Within r2SCAN+rVV10, AsInRb [C2/m] is found to have a hole mass (at 10° from a) of 0.43 m_e, a hole mass (along b) of 2.0 m_e and a hole mass (at 10° from the normal to the ab plane) of 2.7 m_e. Within r²SCAN, PrPmO2(O2) [Cm] is found to have a hole mass (along b) of 0.95 m_e, a hole mass (at 12° from the normal to the bc plane) of 1.8 m_e and a hole mass (at 12° from c) of 4.2 m_e.